formula, symmetry, functional, result
cubic Cu3MgCr4O12, Im-3, r2SCAN+U, field gradient Vzz (Cu) -10.8 ×10²¹ V/m²; field gradient's asymmetry (Cu) 0.26; quadrupole coupling size (Cu) 57.6 MHz; highest NQR line (Cu) 29.1 MHz; field gradient Vzz (Mg) 0.00 ×10²¹ V/m²; field gradient Vzz (Cr) 0.00 ×10²¹ V/m²
monoclinic Sr3CaTi4O12, C2, r2SCAN meta-GGA, field gradient Vzz (Ca) 0.82 ×10²¹ V/m²; field gradient's asymmetry (Ca) 0.55; quadrupole coupling size (Ca) 0.813 MHz; highest NQR line (Ca) 0.169 MHz
tetragonal RaCuAmO2(BO3), P4bm, r2SCAN+U, field gradient Vzz (Ra) 18.1 ×10²¹ V/m²; field gradient's asymmetry (Ra) 0.01; field gradient Vzz (Cu) -7.59 ×10²¹ V/m²; field gradient's asymmetry (Cu) 0.05; quadrupole coupling size (Cu) 40.4 MHz; highest NQR line (Cu) 20.2 MHz
tetragonal YBi2, I4/mcm, r2SCAN+rVV10, field gradient Vzz (Y) -2.33 ×10²¹ V/m²; field gradient's asymmetry (Y) 0.00; field gradient Vzz (Bi) -82.1 ×10²¹ V/m²; field gradient's asymmetry (Bi) 0.80; quadrupole coupling size (Bi) 837 MHz; highest NQR line (Bi) 132 MHz